| compound | symmetry | method | result |
|---|---|---|---|
| Ir<sub>2</sub>EuSi<sub>2</sub> | I4/mmm, no. 139 | r²SCAN | unit cell volume (10 atoms) 170.9 Å³ |
| Rb2MgNiCl6 | P4/mmm | r2SCAN+rVV10 | unit cell volume (Z = 2) 468.8 Å³ |
| FeLa<sub>2</sub>TlO<sub>6</sub> | P2<sub>1</sub>/c, no. 14 | r2SCAN+U | unit cell volume 274.8 Å³; number of formula units Z 2; volume per atom 13.74 Å³ |
| RhCo<sub>3</sub>Si<sub>8</sub> | P422, no. 89 | GGA-PBEsol | unit cell volume 148.5 Å³; number of formula units Z 1 |
| potassium metasilicate | P2<sub>1</sub>/c, no. 14 | PET-MAD (a learned potential that was trained on r2SCAN), at its own relaxed structure and not DFT's | unit cell volume 1204 Å³; number of atoms in the cell 72; volume per atom 16.72 Å³ |
| InZr<sub>2</sub> | P6<sub>3</sub>/mmc, no. 194 | GGA-PBEsol | unit cell volume (6 atoms) 129.7 Å³ |
| Sc2Co3Si | P63/mmc | HSE | unit cell volume 158.6 Å³; number of atoms in the cell 12 |
| Ir<sub>8</sub>Co<sub>3</sub>Ge<sub>4</sub> | P4/mmm, no. 123 | r²SCAN | unit cell volume 208.0 Å³; number of formula units Z 1 |
| orthorhombic calcium titanate | Pnma, no. 62 | MACE-MPA-0 (machine-learned potential) | unit cell volume (20 atoms) 229.1 Å³ |
| TaVBe | Imma | r²SCAN | unit cell volume (Z = 4) 160.0 Å³; volume per atom 13.33 Å³ |
| InGa4P3As2 | R3m | PET-OMAD-S (machine-learned potential) | unit cell volume (hexagonal axes) 665.2 Å³; number of formula units Z 3; volume per atom 22.17 Å³ |
| AlCd<sub>2</sub>AgSe<sub>4</sub> | I-42m, no. 121 | PET-MAD-S 1.6+D3(BJ) (machine-learned potential) | unit cell volume 418.7 Å³; number of atoms in the cell 16 |
| GaMoW | I4mm, no. 107 | vdW-DF3-opt2 | unit cell volume 92.12 Å³; number of atoms in the cell 6; volume per atom 15.35 Å³ |
| Ga<sub>5</sub>N<sub>2</sub>PSb<sub>2</sub> | R3m, no. 160 | r²SCAN | unit cell volume (hexagonal axes, Z = 3) 588.6 Å³; volume per atom 19.62 Å³ |
| Sr2Te3Se3 | Cm | r²SCAN | unit cell volume 471.4 Å³; number of formula units Z 2 |
| ScPtF<sub>6</sub> | P-1, no. 2 | r²SCAN | unit cell volume (8 atoms) 110.8 Å³ |